Simulation summary

When ZrTi3O8 (space group Cm) is calculated with PBEsol, the unit cell volume is 289.8 Å³ and the number of formula units Z is 2. When B2S3 (space group R-3c) is calculated with r2SCAN+rVV10, the conventional cell volume (hexagonal axes, Z = 6) is 534.5 Å³. When orthorhombic B2NP (space group No. 31) is calculated with MACE-MPA-0 (machine-learned potential), the unit cell volume is 72.06 Å³ and the number of formula units Z is 2. When diamond cubic Si is calculated with PBE, the volume of the unit cell is 163.5 Å³ and the number of atoms in the cell is 8. We ran r2SCAN on TlLa4AlTiTa4O20 (space group P21) and found that its volume of the conventional unit cell (62 atoms) is 839.5 Å³ and its volume per atom is 13.54 Å³. We ran PBEsol on hexagonal LaPdCd (space group No. 189) and found that its volume of the conventional unit cell (9 atoms) is 206.9 Å³. When LaRu2Sb2 (space group I4/mmm) is calculated with HSEsol, the volume of the unit cell is 211.1 Å³, the number of formula units Z is 2 and the volume per atom is 21.11 Å³. We ran PET-OMat-S (machine-learned potential) on K2WBrCl5 (space group I4mm) and found that its cell volume V (18 atoms) is 528.6 Å³. When monoclinic Li2ZnF4 (space group No. 12) is calculated with r2SCAN, the unit cell volume (Z = 2) is 158.9 Å³. We ran TM on tetragonal Mg3Sc2Ru (space group No. 123) and found that its conventional cell volume is 123.2 Å³ and its number of atoms in the cell is 6. We ran r2SCAN on tetragonal EuIrSb (space group No. 109) and found that its unit cell volume is 303.4 Å³, its number of atoms in the cell is 12 and its volume per atom is 25.28 Å³. We ran PBE0 on cubic Pd2TiIn (space group No. 225) and found that its conventional cell volume is 264.8 Å³ and its number of formula units Z is 4. When tetragonal NiPtAu8 (space group No. 83) is calculated with EAM (force field), the volume of the unit cell is 162.2 Å³, the number of atoms in the cell is 10 and the volume per atom is 16.22 Å³. We ran PET-OMat-S+D3(BJ) (machine-learned potential) on triclinic SnSi3As4S4 (space group No. 1) and found that its cell volume is 285.3 Å³ and its number of atoms in the cell is 12. When Ga3PAs2 (space group P3m1) is calculated with LDA, the unit cell volume (6 atoms) is 129.3 Å³ and the volume per atom is 21.55 Å³. When orthorhombic LuCoSi3 (space group No. 65) is calculated with PBE, the cell volume V is 317.4 Å³ and the number of atoms in the cell is 20. We ran vdW-DF2 on Sr2TeI2 (space group P-3m1) and found that its volume of the conventional unit cell (Z = 1) is 227.4 Å³. When tetragonal CS2 (space group No. 136) is calculated with rVV10, the unit-cell volume is 153.4 Å³ and the number of atoms in the cell is 6. When orthorhombic ZnAl2TiN4 (space group No. 31) is calculated with r2SCAN, the unit-cell volume is 178.9 Å³ and the number of atoms in the cell is 16. When tetragonal Mg11Cd4SnTe16 (space group No. 121) is calculated with HSEsol, the cell volume (Z = 2) is 2179 Å³. We ran PBEsol on hexagonal Cu2Te (space group No. 194) and found that its conventional cell volume is 112.8 Å³ and its number of formula units Z is 2. When orthorhombic ZrCuAl (space group No. 74) is calculated with MACE-MPA-0 (machine-learned potential), the unit cell volume (Z = 4) is 195.4 Å³. When orthorhombic Ho2DyMn (space group No. 62) is calculated with PBE, the volume of the unit cell is 421.4 Å³ and the number of formula units Z is 4. When Fe3As (space group Pm-3m) is calculated with r2SCAN, the volume of the conventional unit cell is 51.00 Å³ and the number of formula units Z is 1.